Calculated properties

Q: What does r2SCAN+U give for trigonal AgCoInF6 in P-31c, no. 163 (T = 300 K)?
A: The lattice thermal conductivity (a) is 1.6 W/(m K), the lattice thermal conductivity (b) is 1.6 W/(m K) and the lattice thermal conductivity (c) is 0.91 W/(m K).

Task: estimate the r2SCAN+rVV10 result for Rb2TiP2 in Ibam (at 300 K).
Answer: lattice thermal conductivity (a) 1.1 W/(m K), lattice thermal conductivity (b) 0.78 W/(m K) and lattice thermal conductivity (c) 4.1 W/(m K)

Q: What does DFT (r2SCAN) give for NaVO2F2 in P21 (at 300 K)?
A: The lattice thermal conductivity is 2.5 W/(m K), the isotopically pure lattice thermal conductivity is 2.5 W/(m K), the lattice thermal conductivity in 100 nm grains is 2.3 W/(m K), the lattice thermal diffusivity is 0.98 mm²/s, the isochoric heat capacity is 2.57 MJ/(m³ K) and the heat capacity weighted anharmonic linewidth percent of frequency is 5.2.

Q: What does DFT (r2SCAN) give for theta-aluminum oxide (T = 300 K)?
A: The lattice thermal conductivity is 38 W/(m K), the isotopically pure lattice thermal conductivity is 38 W/(m K), the lattice thermal conductivity in 100 nm grains is 22 W/(m K), the lattice thermal diffusivity is 14 mm²/s, the isochoric heat capacity is 2.81 MJ/(m³ K) and the heat capacity weighted anharmonic linewidth percent of frequency is 0.70.
When Al2O3 (hexagonal, R-3c) is measured, the thermal conductivity is 30 W/(m K).

Q: What does DFT (r2SCAN) give for triclinic PdInF6 in P-1, no. 2 (T = 300 K)?
A: The lattice thermal conductivity (a) is 4.4 W/(m K), the lattice thermal conductivity (b) is 5.5 W/(m K) and the lattice thermal conductivity (c) is 6.5 W/(m K).

Q: What does r2SCAN+rVV10 give for orthorhombic ordered Sn0.5Ge0.5S in Pmc21, no. 26 (T = 300 K)?
A: The lattice thermal conductivity is 2.5 W/(m K), the isotopically pure lattice thermal conductivity is 2.6 W/(m K), the lattice thermal conductivity in 100 nm grains is 2.0 W/(m K), the lattice thermal diffusivity is 1.5 mm²/s, the isochoric heat capacity is 1.72 MJ/(m³ K) and the heat capacity weighted anharmonic linewidth percent of frequency is 2.1.

Task: estimate the DFT (r2SCAN) result for orthorhombic aluminium magnesium boride (MgAlB14) in Imma, no. 74 (T = 300 K) (remark: metallic, and in good metals electrons carry most of the heat; the lattice part leaves out scattering by electrons, so may be too high).
Answer: lattice thermal conductivity (a) 16 W/(m K), lattice thermal conductivity (b) 7.7 W/(m K) and lattice thermal conductivity (c) 12 W/(m K)

Task: estimate the r2SCAN+rVV10 result for rhombohedral Rb4CaBr6 in R-3c, no. 167 (T = 300 K).
Answer: lattice thermal conductivity (a) 0.33 W/(m K), lattice thermal conductivity (b) 0.33 W/(m K) and lattice thermal conductivity (c) 0.48 W/(m K)

Task: estimate the DFT (r2SCAN) result for 4H-aluminum nitride (T = 600 K).
Answer: lattice thermal conductivity (a) 100 W/(m K), lattice thermal conductivity (b) 100 W/(m K) and lattice thermal conductivity (c) 79 W/(m K)

Q: What does DFT (r2SCAN) give for monoclinic CaAu2(SO4)4 in C2/m, no. 12 (T = 300 K)?
A: The lattice thermal conductivity is 2.5 W/(m K), the isotopically pure lattice thermal conductivity is 2.5 W/(m K), the lattice thermal conductivity in 100 nm grains is 2.1 W/(m K), the lattice thermal diffusivity is 1.3 mm²/s, the isochoric heat capacity is 1.86 MJ/(m³ K) and the heat capacity weighted anharmonic linewidth percent of frequency is 2.2.

Task: estimate the r2SCAN+U result for orthorhombic CuMgCoO4 in Imma, no. 74 (T = 300 K).
Answer: lattice thermal conductivity 41 W/(m K), isotopically pure lattice thermal conductivity 41 W/(m K), lattice thermal conductivity in 100 nm grains 17 W/(m K), lattice thermal diffusivity 13 mm²/s, isochoric heat capacity 3.03 MJ/(m³ K) and heat capacity weighted anharmonic linewidth percent of frequency 0.56

Q: What does r2SCAN+rVV10 give for monoclinic MgCd2Te3 in Cc, no. 9 (T = 300 K)?
A: The lattice thermal conductivity (a) is 3.6 W/(m K), the lattice thermal conductivity (b) is 3.3 W/(m K) and the lattice thermal conductivity (c) is 3.5 W/(m K).

Q: What does r2SCAN+rVV10 give for monoclinic Fe2TaTe3 in P21/m, no. 11 (T = 300 K) (remark: metallic, and in good metals electrons carry most of the heat; the lattice part leaves out scattering by electrons, so may be too high)?
A: The lattice thermal conductivity (a) is 1.5 W/(m K), the lattice thermal conductivity (b) is 3.7 W/(m K) and the lattice thermal conductivity (c) is 2.3 W/(m K).

Q: What does r2SCAN+rVV10 give for RhTeCl in C2/m (at 300 K)?
A: The lattice thermal conductivity (a) is 3.1 W/(m K), the lattice thermal conductivity (b) is 16 W/(m K) and the lattice thermal conductivity (c) is 9.8 W/(m K).

Q: What does r2SCAN+rVV10 give for EuCl3 in P21/m (at 300 K)?
A: The lattice thermal conductivity is 1.7 W/(m K), the isotopically pure lattice thermal conductivity is 1.7 W/(m K), the lattice thermal conductivity in 100 nm grains is 1.4 W/(m K), the lattice thermal diffusivity is 1.1 mm²/s, the isochoric heat capacity is 1.61 MJ/(m³ K) and the heat capacity weighted anharmonic linewidth percent of frequency is 3.5.

Task: estimate the r2SCAN+rVV10 result for GdUH2I4 in P-6m2 (at 300 K).
Answer: lattice thermal conductivity (a) 7.9 W/(m K), lattice thermal conductivity (b) 7.9 W/(m K) and lattice thermal conductivity (c) 0.77 W/(m K)

Task: estimate the DFT (r2SCAN) result for hexagonal La3MgAlS7 in P63, no. 173 (T = 300 K).
Answer: lattice thermal conductivity (a) 1.8 W/(m K), lattice thermal conductivity (b) 1.8 W/(m K) and lattice thermal conductivity (c) 2.9 W/(m K)

Q: What does DFT (r2SCAN) give for orthorhombic lithium magnesium nitride (T = 300 K)?
A: The lattice thermal conductivity (a) is 9.3 W/(m K), the lattice thermal conductivity (b) is 9.9 W/(m K) and the lattice thermal conductivity (c) is 11 W/(m K).

Task: estimate the DFT (r2SCAN) result for tetragonal magnesium germanium phosphide (MgGeP2) in P-4m2, no. 115 (T = 300 K).
Answer: lattice thermal conductivity (a) 35 W/(m K), lattice thermal conductivity (b) 35 W/(m K) and lattice thermal conductivity (c) 22 W/(m K)

Task: estimate the DFT (r2SCAN) result for cubic terbium mononitride (TbN) in Fm-3m, no. 225 (T = 300 K).
Answer: lattice thermal conductivity 17 W/(m K), isotopically pure lattice thermal conductivity 17 W/(m K), lattice thermal conductivity in 100 nm grains 13 W/(m K), lattice thermal diffusivity 7.4 mm²/s, isochoric heat capacity 2.36 MJ/(m³ K) and heat capacity weighted anharmonic linewidth percent of frequency 1.9

Task: estimate the r2SCAN+rVV10 result for tetragonal calcium hydride iodide (CaHI) in P4/nmm, no. 129 (T = 600 K).
Answer: lattice thermal conductivity (a) 2.3 W/(m K), lattice thermal conductivity (b) 2.3 W/(m K) and lattice thermal conductivity (c) 0.42 W/(m K)

Task: estimate the r2SCAN+U result for rhombohedral cobalt(II) hexafluorosilicate (CoSiF6) in R-3, no. 148 (T = 300 K).
Answer: lattice thermal conductivity (a) 5.3 W/(m K), lattice thermal conductivity (b) 5.3 W/(m K) and lattice thermal conductivity (c) 7.2 W/(m K)

Q: What does DFT (r2SCAN) give for monoclinic Sr2CaTeO6 in P21/c, no. 14 (T = 300 K)?
A: The lattice thermal conductivity (a) is 2.6 W/(m K), the lattice thermal conductivity (b) is 2.5 W/(m K) and the lattice thermal conductivity (c) is 2.8 W/(m K).

Q: What does r2SCAN+rVV10 give for tetragonal KPrTe4 in P4/nbm, no. 125 (T = 300 K)?
A: The lattice thermal conductivity is 1.3 W/(m K), the isotopically pure lattice thermal conductivity is 1.3 W/(m K), the lattice thermal conductivity in 100 nm grains is 1.0 W/(m K), the lattice thermal diffusivity is 1.1 mm²/s, the isochoric heat capacity is 1.16 MJ/(m³ K) and the heat capacity weighted anharmonic linewidth percent of frequency is 2.5.